Simulation summary

With r2SCAN, we obtain for La5Sn3O [P63/mcm] an incompressibility of 61 GPa.
Calculations on Zn on Ga's site next to a vacancy of Ga in InGaZnO4 [P2/m] (an ordered alloy) with HSE06 yield a metastable (2−/3−) level relative to the valence band maximum of 1.72 eV and a metastable (2−/3−) level's depth below the conduction band minimum of 1.26 eV.
Calculations on an indium self-interstitial in ordered In1.5Ga0.5O3 [R-3] with r²SCAN with HSE06 band edges (remark: further charges may be stable) yield a (3+/2+) level relative to the valence band maximum of 2.79 eV, a (3+/2+) level's depth below the conduction band minimum of 0.21 eV, a (2+/1+) level relative to the valence band maximum of 2.90 eV, a (2+/1+) level's depth below the conduction band minimum of 0.09 eV, a (1+/0) level relative to the valence band maximum of 2.97 eV and a donor ionization energy (1+/0) of 0.02 eV.
Calculations on K2ScF5 [C2/m] with r2SCAN yield a splitting of the top two valence bands of 0.00 eV.
Calculations on V4Cr3Rh [P4/mmm] with r2SCAN yield a real relative permittivity (n² − k²) at 633 nm of 8.4 and an ε2 at 633 nm of 30.
With r2SCAN, we obtain for MgP2 [P21/c] an E_above_hull of 64 meV/atom, a cohesive energy per atom of 3.30 eV per atom and a crystal density of 2.06 g/cm^3.
With r²SCAN+U+rVV10, we obtain for PbMnInBr5 [C2/c] a largest local spin moment inside an integration sphere of 4.43 μB.
With HSE06, we obtain for Cs2CuCdBr6 [I4/mmm] a calculated energy band gap of 1.61 eV.